Calculated properties

Cu₂NiO₃ (Pmmn) by r2SCAN+U → mean Bader basin volume (Cu) 9.5 Å³, mean Bader basin volume (Ni) 8.6 Å³, mean Bader basin volume (O) 10.5 Å³
PtS₃Se₃Sn₂ (P3m1), ε = +2.4% along [0001], all other strain components zero by r2SCAN+rVV10 → energy relative to the unstrained cell 1.012 meV/atom, uniaxial stress, positive in tension 0.555 GPa
CaCuGe₂Ir (I4̄m2) by r2SCAN → field gradient Vzz (Ca) -1.11 ×10²¹ V/m², field gradient's asymmetry (Ca) 0.00, quadrupole coupling size (Ca) 1.09 MHz, highest NQR line (Ca) 0.234 MHz, field gradient Vzz (Cu) 2.84 ×10²¹ V/m², field gradient's asymmetry (Cu) 0.00
Sc4Co2NiZn (R-3m), +1.5% uniaxial strain along [1-100] by PBEsol → density of states within about 0.2 eV of the Fermi level 0.700 states/eV per atom, energy relative to the unstrained cell 1.361 meV/atom, uniaxial stress, positive in tension 1.799 GPa